Simulation summary

MnVSbO6 (space group Pbcn) was studied in r2SCAN+U, where its mean Mn spin magnetic moment including the spin polarization it induces equals 5 μ_B.
Within r2SCAN, TlMnIO6 (space group P312) is found to have a mean Mn spin magnetic moment including the spin polarization it induces of 3 μ_B.
Within r2SCAN, SrZnPdF6 (space group P312) is found to have a mean Pd spin magnetic moment including the spin polarization it induces of 2 μ_B.
Within r2SCAN, KFe2Se3 (space group Cmcm) is found to have a mean Fe spin magnetic moment including the spin polarization it induces of 3.76 μ_B.
Y2MgMnO6 (space group C2/m) was studied in r2SCAN+U, where its mean Mn spin magnetic moment including the spin polarization it induces equals 3 μ_B.
BaNb(BO3)2 (space group R-3) was studied in r2SCAN, where its mean Nb spin magnetic moment including the spin polarization it induces equals 1 μ_B.
Ca6GaSb2 (space group P-62m) was studied in r2SCAN, where its mean Ga spin magnetic moment including the spin polarization it induces equals 0.05 μ_B.
Within r2SCAN, RhPt5 (space group Cmmm) is found to have a mean Rh spin magnetic moment including the spin polarization it induces of 1.1 μ_B.
Within r2SCAN+U, Eu(H2SO4)2(HSO4)2 (space group P-1) is found to have a mean Eu spin magnetic moment including the spin polarization it induces of 7 μ_B.
Within r2SCAN, KLiAgF6 (space group C2) is found to have a mean Ag spin magnetic moment including the spin polarization it induces of 1 μ_B.
CoTi2O2(PO4)2 (space group P21/c) was studied in r2SCAN+U, where its mean Co spin magnetic moment including the spin polarization it induces equals 3 μ_B.
Within r2SCAN, FeCoGa2 (space group P4/mmm) (remark: The state that began with all its spins parallel has reversed spins on Co, and lies 1.4 meV per spin above this order in r2SCAN, which is far less than spins in those directions do in the model. So its spins don't follow the model, and none of these values can be relied on) is found to have a mean Fe spin magnetic moment including the spin polarization it induces of 2.23 μ_B and a mean Co spin magnetic moment including the spin polarization it induces of 0.72 μ_B.
Within r2SCAN, RbFeSeS (space group C2/m) is found to have a mean Fe spin magnetic moment including the spin polarization it induces of 4.07 μ_B.
Ac3ZnFe2O9 (space group P-3m1) was studied in r2SCAN, where its mean Fe spin magnetic moment including the spin polarization it induces equals 4.48 μ_B.
Ba4MnGa2S6F4 (space group Cmce) was studied in r2SCAN, where its mean Mn spin magnetic moment including the spin polarization it induces equals 5 μ_B.
Co2TeO3 (space group C2/c) was studied in r2SCAN, where its mean Co spin magnetic moment including the spin polarization it induces equals 2.87 μ_B.
Rb2MnBr4 (space group I4/mmm) was studied in r2SCAN+U+rVV10, where its mean Mn spin magnetic moment including the spin polarization it induces equals 5 μ_B.
Within r2SCAN+U, Ba2Fe(BO3)2 (space group P-1) is found to have a mean Fe spin magnetic moment including the spin polarization it induces of 4 μ_B.
Within r2SCAN+rVV10, Ag2OsCl4F2 (space group C2/m) is found to have a mean Os spin magnetic moment including the spin polarization it induces of 2 μ_B.
Within r2SCAN+U+rVV10, NaBiVCl6 (space group P-31c) is found to have a mean V spin magnetic moment including the spin polarization it induces of 3 μ_B.
Within r2SCAN+U, ZnMnWO6 (space group P42nm) is found to have a mean Mn spin magnetic moment including the spin polarization it induces of 3 μ_B.
Within r2SCAN, CaFeRuAs2 (space group I-4m2) is found to have a mean Fe spin magnetic moment including the spin polarization it induces of 2.75 μ_B.
HoCr4Al8 (space group I4/mmm) was studied in r2SCAN, where its mean Cr spin magnetic moment including the spin polarization it induces equals 2.96 μ_B.
AgNiNpO6 (space group P-31c) was studied in r2SCAN, where its mean Ag spin magnetic moment including the spin polarization it induces equals 0.97 μ_B and its mean Ni spin magnetic moment including the spin polarization it induces equals 1.19 μ_B.